At the r2SCAN meta-GGA level, cubic AgAlCr₄S₈ (space group F4̄3m, no. 216) shows a rms displacement along one axis at 298 K (Ag) of 0.104 Å, a rms displacement along one axis at 298 K (Al) of 0.081 Å, a rms displacement along one axis at 298 K (Cr) of 0.078 Å and a rms displacement along one axis at 298 K (S) of 0.082 Å.